Calculations on the gold indium tin antimonide Au4In3Sn3Sb2 (R3m) with PET-OMAD-S (machine-learned potential) yield a volume of the conventional unit cell (hexagonal axes) of 883.9 Å³ and a number of atoms in the cell of 36.
With optPBE-vdW, we obtain for Hf3Te2Se (R32) a volume of the conventional unit cell (hexagonal axes) of 406.4 Å³ and a number of formula units Z of 3.
Calculations on double perovskite La2NiIrO6 with r²SCAN+U yield a volume of the conventional unit cell of 248.8 Å³ and a number of formula units Z of 2.
Calculations on Cs2Sn2Br3I3 (Pmmm) with PET-OMat-S (machine-learned potential) yield a volume of the conventional unit cell (10 atoms) of 455.9 Å³.
Calculations on the W-Fe-Ni compound W2FeNi6 (C2/m) with r2SCAN yield a volume of the conventional unit cell (18 atoms) of 209.9 Å³.
With r2SCAN, we obtain for FeCo4RuBe24Al4Si2 (P3m1) a volume of the conventional unit cell (36 atoms) of 312.1 Å³ and a volume per atom of 8.670 Å³.
Calculations on SrHfO3 (strontium hafnate) (P4/mbm) with r2SCAN yield a volume of the conventional unit cell of 137.1 Å³ and a number of formula units Z of 2.
With r2SCAN, we obtain for KPrGeSe4 (P21) a volume of the conventional unit cell (14 atoms) of 422.9 Å³.